Computed values

Crystal; Space group; Theory; Result
W2Si; I4/mcm; r2SCAN meta-GGA; unit cell volume (12 atoms) 172.9 Å³
Al2GaBP4; Imm2, orthorhombic; GFN1-xTB (tight binding); "cell volume V 310.7 Å³; number of atoms in the cell 16"
CuSr2SiH; P63/mmc, hexagonal; r²SCAN+rVV10; "volume of the conventional unit cell 224.8 Å³; number of atoms in the cell 10"
LaFe2Ge2; I4/mmm; GGA-PBE; unit cell volume (Z = 2) 176.6 Å³
Cu2InAlSeS3; P1; HSE06 hybrid DFT; "unit cell volume (8 atoms) 166.8 Å³; volume per atom 20.85 Å³"
InRhRuHf; P-43m, cubic; GAM; unit cell volume (Z = 4) 271.8 Å³
IrSb; Fm-3m, cubic; r²SCAN+SOC; "unit cell volume 158.9 Å³; number of formula units Z 4"
GaZn3Mg; P21/m, monoclinic; r2SCAN meta-GGA; "conventional cell volume 166.7 Å³; number of atoms in the cell 10"
ordered PbSn2Cd0.5Hg0.5Te4; Fmmm, orthorhombic; SOGGA; unit cell volume (64 atoms) 1923 Å³
B1 strontium oxide; -; DFT-LDA; volume of the unit cell (Z = 4) 130.8 Å³
DyLiCs2Cl6; Fm-3m, cubic; r²SCAN+rVV10; unit cell volume (40 atoms) 1116 Å³
LaPd2Ge2; I4/mmm; optB88-vdW; conventional cell volume (Z = 2) 202.4 Å³